Simulation summary

At the r²SCAN level, Sc2MgO (R3m) shows an energy above hull (E_hull) of 92 meV atom⁻¹, a cohesive energy of 4.70 eV/atom, a DOS(EF) of 0.49 per eV per atom, an unrenormalized Sommerfeld coefficient γ0 of 4.64 mJ/(mol K²) and a D_calc of 3.11 g cm⁻³.
According to r²SCAN, NiPd8Cu2 (C2/m) has an energy above hull (E_hull) of 19 meV atom⁻¹, a cohesive energy of 4.15 eV/atom, a DOS(EF) of 0.91 per eV per atom, an unrenormalized Sommerfeld coefficient γ0 of 23.5 mJ/(mol K²) and a D_calc of 11.12 g cm⁻³.
At the r²SCAN level, Hf8Sb2As (C2/m) shows an energy above hull (E_hull) of 79 meV atom⁻¹, a cohesive energy of 5.84 eV/atom, a DOS(EF) of 0.63 per eV per atom, an unrenormalized Sommerfeld coefficient γ0 of 16.3 mJ/(mol K²), a D_calc of 12.02 g cm⁻³ and a formation energy with SOC of -0.487 eV/atom.
According to r²SCAN, BiHfIrO6 (P-31c) has an energy above hull (E_hull) of 107 meV atom⁻¹, a cohesive energy of 5.50 eV/atom, a DOS(EF) of 0.27 per eV per atom, an unrenormalized Sommerfeld coefficient γ0 of 5.76 mJ/(mol K²), a D_calc of 9.27 g cm⁻³ and a formation energy with SOC of -1.815 eV/atom.
According to r²SCAN, Y2Ni5Zn12 (R-3m) has an energy above hull (E_hull) of 34 meV atom⁻¹, a cohesive energy of 2.90 eV/atom, a DOS(EF) of 0.51 per eV per atom, an unrenormalized Sommerfeld coefficient γ0 of 23.0 mJ/(mol K²) and a D_calc of 7.64 g cm⁻³.
According to r²SCAN, Li3NpSn2S6 (C2/m) has an energy above hull (E_hull) of 74 meV atom⁻¹, a cohesive energy of 3.96 eV/atom, a DOS(EF) of 0.31 per eV per atom, an unrenormalized Sommerfeld coefficient γ0 of 8.9 mJ/(mol K²), a D_calc of 4.58 g cm⁻³ and a formation energy with SOC of -1.172 eV/atom.
According to r²SCAN, Na2MgCrH6 (P4/mmm) has an energy above hull (E_hull) of 38 meV atom⁻¹, a cohesive energy of 2.35 eV/atom, a DOS(EF) of 0.07 per eV per atom, an unrenormalized Sommerfeld coefficient γ0 of 1.6 mJ/(mol K²) and a D_calc of 2.01 g cm⁻³.
At the r²SCAN level, Sr2Pd15Au2 (R-3m) shows an energy above hull (E_hull) of 37 meV atom⁻¹, a cohesive energy of 4.03 eV/atom, a DOS(EF) of 1.04 per eV per atom, an unrenormalized Sommerfeld coefficient γ0 of 46.6 mJ/(mol K²), a D_calc of 10.84 g cm⁻³ and a formation energy with SOC of -0.247 eV/atom.
According to r2SCAN+U, Cu2CoFe3(PO4)6 (P1) has an energy above hull (E_hull) of 96 meV atom⁻¹, a DOS(EF) of 0.21 per eV per atom, an unrenormalized Sommerfeld coefficient γ0 of 18.4 mJ/(mol K²) and a D_calc of 3.56 g cm⁻³.
According to r²SCAN, LaMg9Al3 (C2/m) has an energy above hull (E_hull) of 36 meV atom⁻¹, a cohesive energy of 2.43 eV/atom, a DOS(EF) of 0.36 per eV per atom, an unrenormalized Sommerfeld coefficient γ0 of 11.0 mJ/(mol K²) and a D_calc of 2.54 g cm⁻³.
At the r²SCAN level, Nb4VMo3 (Pmmm) shows an energy above hull (E_hull) of 25 meV atom⁻¹, a cohesive energy of 6.00 eV/atom, a DOS(EF) of 0.78 per eV per atom, an unrenormalized Sommerfeld coefficient γ0 of 14.64 mJ/(mol K²) and a D_calc of 8.91 g cm⁻³.
According to r²SCAN, Mn2Pd8Te (C2/m) has an energy above hull (E_hull) of 39 meV atom⁻¹, a cohesive energy of 4.11 eV/atom, a DOS(EF) of 0.43 per eV per atom, an unrenormalized Sommerfeld coefficient γ0 of 11.2 mJ/(mol K²), a D_calc of 10.56 g cm⁻³ and a formation energy with SOC of -0.326 eV/atom.
At the r2SCAN+rVV10 level, FrAmS2 (R-3m) shows an energy above hull (E_hull) of 0.0 meV atom⁻¹, a DOS(EF) of 0.58 per eV per atom, an unrenormalized Sommerfeld coefficient γ0 of 5.48 mJ/(mol K²), a D_calc of 7.13 g cm⁻³ and a formation energy with SOC of -1.874 eV/atom.
According to r²SCAN, La6Ni3Zn (P21/m) has an energy above hull (E_hull) of 66 meV atom⁻¹, a cohesive energy of 4.08 eV/atom, a DOS(EF) of 0.95 per eV per atom, an unrenormalized Sommerfeld coefficient γ0 of 22.5 mJ/(mol K²) and a D_calc of 6.32 g cm⁻³.
According to r²SCAN, Sc3PtCu2 (P-3m1) has an energy above hull (E_hull) of 0.0 meV atom⁻¹, a cohesive energy of 4.91 eV/atom, a DOS(EF) of 0.61 per eV per atom, an unrenormalized Sommerfeld coefficient γ0 of 8.58 mJ/(mol K²), a D_calc of 7.36 g cm⁻³ and a formation energy with SOC of -0.650 eV/atom.
According to r²SCAN, SrRh2Ge (Cmcm) has an energy above hull (E_hull) of 0.0 meV atom⁻¹, a cohesive energy of 4.80 eV/atom, a DOS(EF) of 0.22 per eV per atom, an unrenormalized Sommerfeld coefficient γ0 of 2.08 mJ/(mol K²) and a D_calc of 7.67 g cm⁻³.
At the r²SCAN level, Am2CmN3 (P-3m1) shows an energy above hull (E_hull) of 5 meV atom⁻¹, a cohesive energy of 5.18 eV/atom, a DOS(EF) of 0.83 per eV per atom, an unrenormalized Sommerfeld coefficient γ0 of 2.36 ×10⁻⁴ k_B/K per atom, a D_calc of 13.64 g cm⁻³ and a total magnetization of 19 μB per formula unit.
According to r²SCAN, Ti5TaRu6 (Immm) has an energy above hull (E_hull) of 0.0 meV atom⁻¹, a cohesive energy of 6.54 eV/atom, a DOS(EF) of 0.24 per eV per atom, an unrenormalized Sommerfeld coefficient γ0 of 6.8 mJ/(mol K²), a D_calc of 9.71 g cm⁻³ and a formation energy with SOC of -0.779 eV/atom.
At the r²SCAN level, Ni2Si3 (P63/mmc) shows an energy above hull (E_hull) of 15 meV atom⁻¹, a cohesive energy of 5.05 eV/atom, a DOS(EF) of 0.27 per eV per atom, an unrenormalized Sommerfeld coefficient γ0 of 3.15 mJ/(mol K²) and a D_calc of 5.22 g cm⁻³.
According to r²SCAN, Zr2CrZn16 (R3m) has an energy above hull (E_hull) of 38 meV atom⁻¹, a cohesive energy of 2.18 eV/atom, a DOS(EF) of 0.24 per eV per atom, an unrenormalized Sommerfeld coefficient γ0 of 10.6 mJ/(mol K²) and a D_calc of 7.55 g cm⁻³.
According to r²SCAN, Ca2Rh3Bi (R-3m) has an energy above hull (E_hull) of 61 meV atom⁻¹, a cohesive energy of 4.29 eV/atom, a DOS(EF) of 0.51 per eV per atom, an unrenormalized Sommerfeld coefficient γ0 of 7.26 mJ/(mol K²), a D_calc of 8.36 g cm⁻³ and a formation energy with SOC of -0.470 eV/atom.
At the r²SCAN level, ZrTiAgAu (P4mm) shows an energy above hull (E_hull) of 45 meV atom⁻¹, a cohesive energy of 4.47 eV/atom, a DOS(EF) of 0.57 per eV per atom, an unrenormalized Sommerfeld coefficient γ0 of 5.40 mJ/(mol K²), a D_calc of 9.94 g cm⁻³ and a formation energy with SOC of -0.318 eV/atom.
According to r²SCAN, Ti4Ta2Ge3C3 (C2/c) has an energy above hull (E_hull) of 0.0 meV atom⁻¹, a cohesive energy of 6.55 eV/atom, a DOS(EF) of 0.38 per eV per atom, an unrenormalized Sommerfeld coefficient γ0 of 10.8 mJ/(mol K²), a D_calc of 8.27 g cm⁻³ and a formation energy with SOC of -0.791 eV/atom.
At the r²SCAN level, Y2Co (Pnma) shows an energy above hull (E_hull) of 118 meV atom⁻¹, a cohesive energy of 4.28 eV/atom, a DOS(EF) of 1.07 per eV per atom, an unrenormalized Sommerfeld coefficient γ0 of 7.56 mJ/(mol K²) and a D_calc of 5.60 g cm⁻³.